Computed values

formula  symmetry  functional  remark  bulk modulus B [GPa]
intermetallic Y₃Ni₂  Cmmm, No. 65  r²SCAN  -  65
BiMnSe₂Br  Pnma, No. 62  r2SCAN+rVV10  -  41
intermetallic MgGa  I4₁/a, No. 88  r²SCAN  -  57
intermetallic Ho₂CoIn₈  P4/mmm, No. 123  r²SCAN  -  67
Ta₃Sb(PO₄)₆  R3, No. 146  r²SCAN  -  56
Co₃(C₂O₄)(SeO₃)₂  C2/m, No. 12  r2SCAN+U  -  72
intermetallic ScHfAu₂  Fm-3m, No. 225  PET-OMat-S (machine-learned potential)  -  123
SrCaNBr  P-3m1, No. 164  GGA-PBEsol  -  55
BaB5C2N2H3  Pc  r²SCAN  -  97
Zr₂AlSi₂ (zirconium aluminum silicide)  C2/c, No. 15  PET-OMat-S (machine-learned potential)  -  126
PtHfTiO6  P312  r2SCAN+U  -  232
BiMgMn2O6  R3  r2SCAN+U  -  159
Cd₂SnSiAs₄  I-42m, No. 121  r2SCAN+rVV10  -  63
intermetallic Lu₆PtBi₂  P-62m, No. 189  r²SCAN  -  70
NaTlSeTe  I2₁2₁2₁, No. 24  SevenNet-0 (machine-learned potential)  doubtful: it relaxed to a cell whose proportions differ from the given one's by over 8%  19
intermetallic VIr₃  Pm-3m, No. 221  PET-OMAD-S (machine-learned potential)  -  323
intermetallic Y₂RhIr  Fm-3m, No. 225  r²SCAN  -  129
TiCuAl4  Amm2  GGA-PBEsol  -  113
Ni₄TiGeO₈  F-43m, No. 216  r2SCAN+U  -  201
intermetallic HfZr₂Pd  P4/nmm, No. 129  r²SCAN  -  117
MgTi2Ir3  P4/mmm  r²SCAN  -  185
KMg₂Cd₂P₃ (potassium magnesium cadmium phosphide)  R-3m, No. 166  PET-OMat-S (machine-learned potential)  -  40
CrPd₅S (chromium palladium sulfide)  P4/mmm, No. 123  r²SCAN  -  157
MnFeS₃ (manganese iron sulfide)  P2₁/m, No. 11  r²SCAN  -  56
Sr₂RhRuO₆ (strontium rhodium ruthenium oxide)  R-3, No. 148  r²SCAN  -  180
intermetallic V₅Fe₆Ni  Immm, No. 71  r²SCAN  -  137
Sr4OF6  P42/nmc  r²SCAN  -  70
intermetallic ScCoRuAl  F-43m, No. 216  r²SCAN  -  131
intermetallic TiFe₃CoAu  R3m, No. 160  EAM (force field)  -  187
Co₂Al₃Si (cobalt aluminum silicide)  Fd-3m, No. 227  r²SCAN  -  165
YBiO₂Se  Cmcm, No. 63  MACE-MPA-0 (machine-learned potential)  -  75
Er-124 (Ba₂ErCu₄O₈)  -  r²SCAN  -  119